{"compound": "InGaS3", "space_group": "Cmc21", "method": "r2SCAN+D3(BJ)", "remark": "without LO-TO splitting", "top optical phonon [cm-1]": 394}